Computed values

## trigonal PtCuAl3 intermetallic (P3m1)
PET-OMAD-S (machine-learned potential) results
unit-cell volume (Z = 1): 76.53 Å³

## tetragonal yttrium zirconium antimonide (Y2ZrSb3) (I4/mmm)
r²SCAN+rVV10 results
unit-cell volume (12 atoms): 331.9 Å³

## monoclinic LiRbH2O2 (Pm)
DFT (PBEsol) results
unit-cell volume: 82.33 Å³
number of formula units Z: 1

## rhombohedral double perovskite BiBa2SbO6
rMS-RPBEl results
unit-cell volume (hexagonal axes, Z = 3): 485.2 Å³

## orthorhombic SnPd intermetallic (Pnma)
BEEF-vdW results
unit-cell volume (8 atoms): 163.8 Å³

## monoclinic scandium silver bromide (ScAgBr4) (P2/m)
vdW-DF-C09 results
unit-cell volume (6 atoms): 164.5 Å³
volume per atom: 27.42 Å³

## triclinic ZnCu2GeTe3Se (P1)
DFT (PBEsol) results
unit-cell volume: 201.6 Å³
number of atoms in the cell: 8

## tetragonal titanium niobium molybdenum nitride (Ti2NbMoN2) (P4mm)
HSE06 hybrid DFT results
unit-cell volume (6 atoms): 72.99 Å³
volume per atom: 12.17 Å³

## rhombohedral KNaI2O6 (R3)
r²SCANh results
unit-cell volume (hexagonal axes, 30 atoms): 507.6 Å³

## rhombohedral zinc indium aluminum sulfide (Zn3InAlS6) (R3m)
HSE06+D3(BJ) results
unit-cell volume (hexagonal axes): 650.2 Å³
number of formula units Z: 3

## CaAgZnIn (F-43m)
r2SCAN meta-GGA results
unit-cell volume (16 atoms): 333.6 Å³

## hexagonal cerium cobalt aluminum sulfide (Ce3CoAlS7) (P6_3)
r2SCAN meta-GGA results
unit-cell volume (24 atoms): 524.2 Å³

## Sr2LuIn3O8 (R-3m)
MACE-MPA-0 (machine-learned potential) results
unit-cell volume (hexagonal axes): 663.5 Å³
number of formula units Z: 3

## triclinic zinc copper molybdenum oxide (ZnCuMo2O8) (P-1)
DFT (PBEsol) results
unit-cell volume (12 atoms): 137.4 Å³
volume per atom: 11.45 Å³

## monoclinic strontium calcium titanium oxide (Sr2CaTi3O9) (Pm)
MACE-MPA-0 (machine-learned potential) results
unit-cell volume (Z = 4): 725.5 Å³
volume per atom: 12.09 Å³

## hexagonal Zr12Ge5C8 (P-62m)
r2SCAN meta-GGA results
unit-cell volume: 1180 Å³
number of formula units Z: 3
volume per atom: 15.73 Å³

## rhombohedral AlBNAs (R3m)
PET-OMAD-S (machine-learned potential) results
unit-cell volume (hexagonal axes, Z = 3): 148.3 Å³

## trigonal cesium sodium silver selenide (CsNaAg2Se2) (P-3m1)
PBEsol+D3(BJ) results
unit-cell volume (6 atoms): 145.3 Å³

## monoclinic NO2 (P2_1/c)
r²SCAN+D3(BJ) results
unit-cell volume: 146.8 Å³
number of atoms in the cell: 12

## Hf2SiGeO8 (Immm)
MACE-MPA-0 (machine-learned potential) results
unit-cell volume: 256.1 Å³
number of formula units Z: 2

## tetragonal Au2LiSbS4 (I-4)
HSE12s results
unit-cell volume (Z = 2): 366.3 Å³
volume per atom: 22.89 Å³

## orthorhombic CSi2 (Imm2)
RPBE results
unit-cell volume: 160.5 Å³
number of formula units Z: 4

## trigonal strontium silver telluride (SrAg2Te2) (P-3m1)
DFT (PBEsol) results
unit-cell volume (Z = 1): 139.9 Å³
volume per atom: 27.98 Å³

## trigonal barium beryllium sulfide (BaBeS2) (P3m1)
DFT (PBEsol) results
unit-cell volume (4 atoms): 100.5 Å³